formula	space group	method	formation energy from the elements [eV/atom]
As1 Cl1 Sr2	C2/c	r2SCAN	-1.98
Cu1 H4 O4 Zn1	Pm	r²SCAN+rVV10	-1.09
Al1 F4 Tl2	I4/mmm	r2SCAN	-2.67
Ca1 Ge1 Si3	R3m	r2SCAN	-0.27